Computed values

crystal; space group; system; method; remark; result
Rb2TiTeO6; R3, rhombohedral; -; r²SCAN; -; band gap Eg neglecting spin-orbit coupling (r2SCAN) 2.73 eV
VCo2Zn; Fm-3m, cubic; -; r²SCAN; -; "elastic stiffness constant C11 282 GPa; elastic stiffness constant C12 140 GPa; elastic stiffness constant C44 142 GPa"
YAlO3; R-3c; (02-21) surface; r²SCAN; -; specific surface energy 1.65 J/m2
TaFe2Pt9; P4/mmm; -; r2SCAN with spin–orbit coupling; -; "mL(Ta) with spins along the a direction -0.004 Bohr magnetons; Ta orbital magnetic moment (spin quantization axis along b) 0.001 Bohr magnetons"
LiHgUCl6; P312, trigonal; -; r2SCAN+rVV10; -; "electron density-of-states effective mass 21 m_0; CB effective density of states at 300 K 2.5e+21 cm^-3; gap to the next-higher conduction band in the same spin channel 0.00 eV; hole effective mass 10 m_0; hole density-of-states effective mass 8.3 m_0; effective density of states at the valence band edge at 300 K 6e+20 cm^-3"
Rb2SiSb2; Ibam, orthorhombic; +0.5% (010) biaxial strain; HSE06; -; "unit cell dimension a 7.712 angstrom; b lattice parameter 14.65 angstrom; lattice constant c 7.068 angstrom; mass density 3.681 g cm⁻³; mean nearest-neighbor separation 3.052 angstrom; shortest Si–neighbor distance in the first coordination shell 2.608 angstrom"
Be2As2O7; C2/c, monoclinic; -; r²SCAN; -; "closest Be–O contact distance 1.59 angstrom; closest As–O contact distance 1.64 angstrom"
B2NAs; P-4m2, tetragonal; P = 2.5 GPa; SCAN; doubtful: the gap is so narrow that the bands may be crossed or inverted; calculated min. direct gap 0.123 eV
TiNbMnRu; P4mm, tetragonal; -; r²SCAN; -; "Nb NQCC (absolute value) 5.23 MHz; frequency of the uppermost Nb NQR line 0.872 MHz; Vzz at the Mn nucleus 0.27 ×10²¹ V/m²; manganese electric field gradient (EFG) asymmetry parameter 0.00; Mn NQCC (absolute value) 2.16 MHz; frequency of the uppermost Mn NQR line 0.647 MHz"
AgInGeTe4; I-4, tetragonal; -; r2SCAN shifted to the HSE06 gap with spin–orbit coupling; -; "ordinary refractive index at 589 nm 3.87; index of refraction for c-polarized light (589 nm) 3.72"
Ba3Y2ReO9; P-3m1; -; HSE06; -; calculated VBM–CBM gap 1.17 eV
selenium monosulfide (SeS); P1, triclinic; -; r2SCAN+rVV10; without LO-TO splitting; highest optical phonon frequency at Γ 436 cm^-1
IrRhNiAg; Cmm2; -; LDA; -; total magnetic moment per atom 0.00 μB/atom
YRhTe; F-43m, cubic; -; r²SCAN; -; "elastic shear modulus 48.9 GPa; Young's modulus (Y) 127 GPa; Poisson's ratio ν 0.30; mass density 7.72 g cm⁻³; bulk modulus of elasticity 106 GPa; universal anisotropy index A^U 0.03"
Ti2Cu2In; P4/mbm, tetragonal; -; r²SCAN; -; bulk elastic modulus 128 GPa
C13H10Cl2O3S; P-1; -; r2SCAN+rVV10; -; bulk elastic modulus 12 GPa
Na3Mg2NpS6; C2/m; -; HSE06; -; calculated VBM–CBM gap 2.05 eV
RhAu2Ga8; C2/m, monoclinic; -; r²SCAN; -; "number of 4d electrons per rhodium atom in filled states 8.4; mean energy of the filled rhodium 4d states measured from the Fermi level -3.14 eV; number of 5d electrons per gold atom in filled states 9.5; mean energy of the filled gold 5d states measured from the Fermi level -5.55 eV; number of 4s electrons per gallium atom in filled states 1.2; mean energy of the filled gallium 4s states measured from the Fermi level -6.22 eV"
BaGa2Se4; Cccm, orthorhombic; -; r²SCAN; -; volume per atom 29.4 Å3/atom
BaMnP2S8; P-3, trigonal; at T = 600 K; r²SCAN; -; "median phonon mean free path for heat conduction 4.6 nm; median heat-carrier speed 2.2 km/s; median τ of heat-carrying phonons 2.0 ps"
Ca2RuOsO6; P21/m, monoclinic; -; r²SCAN; -; "resistivity–mean free path product along the worst axis 263 ×10⁻¹⁶ Ω m²; spin polarization of the current -100 %"
GaAl2B2N5; Cm, monoclinic; sheared by +5.4% between the [001] and [010] axes; r2SCAN+D3(BJ)-ATM; -; "energy relative to the unstrained structure 13.63 meV atom⁻¹; shear stress component 9.203 GPa"
ordered Mg0.5Cd0.5Te; P3m1, trigonal; (10-10) face, terminated by CdTe over MgTe, from the bulk band edges; HSE06; -; VBM depth below vacuum 6.08 eV
Y3WO7; Cmcm; -; r2SCAN+U; -; volume per atom 13.1 Å3/atom